La3NOSeS [Cm, no. 8]; r2SCAN+D3(BJ)-ATM (remark: doubtful); hole eff. mass (directional harmonic avg.) 1.607 m_e
In2Ga2S3Se [Cm]; DFT-LDA; hole eff. mass (directional harmonic avg.) 0.269 m_e
CH7N7O4 [Pc, no. 7]; EV93 (remark: doubtful); hole eff. mass (directional harmonic avg.) 5.388 m_e
LiVSe2 [R3m]; mBJ; hole eff. mass (directional harmonic avg.) 1.466 m_e
Li2ZnGeTe4 [I-4, no. 82]; BLYP; hole eff. mass (directional harmonic avg.) 0.334 m_e
ordered Al0.625Ga0.375N [C222, no. 21], +0.75% uniaxial strain along [100]; r2SCAN meta-GGA (remark: doubtful); hole eff. mass (directional harmonic avg.) 0.609 m_e
Mg2CdZnO4 [R3m, no. 160]; r2SCAN+D3(BJ); hole eff. mass (directional harmonic avg.) 1.170 m_e
Sr3TiGeO7 [I4mm], on the lattice of Sr3TiSnO7; r2SCAN+rVV10 (remark: doubtful); hole eff. mass (directional harmonic avg.) 1.667 m_e
HgMg3Te2Se2 [Cmm2, no. 35]; r2SCAN meta-GGA (remark: doubtful); hole eff. mass (directional harmonic avg.) 0.346 m_e
Ca3Zn3S5Se [P3m1]; GGA-PBEsol; hole eff. mass (directional harmonic avg.) 0.416 m_e
Cu3Sc3SeS5 [P31m]; SOGGA (remark: doubtful: it relaxed to a cell whose proportions differ from the given one's by over 8%); hole eff. mass (directional harmonic avg.) 0.483 m_e
P2WO8 [P-3m1]; GGA-PBEsol (remark: doubtful); hole eff. mass (directional harmonic avg.) 5.092 m_e